DFT results

YCu5Sb in P4/mmm, no. 123
functional: SevenNet-0 (machine-learned potential)
unit cell volume: 121.2 Å³
number of formula units Z: 1

CaZnNBr in Cmcm, no. 63
functional: r²SCAN
unit cell volume (Z = 4): 348.6 Å³

TiSnSi2O8 in P-4m2, no. 115
functional: LDA
unit cell volume: 249.6 Å³
number of atoms in the cell: 12
volume per atom: 20.80 Å³

AlN in P-6m2, no. 187
functional: PBE
unit cell volume (Z = 1): 18.02 Å³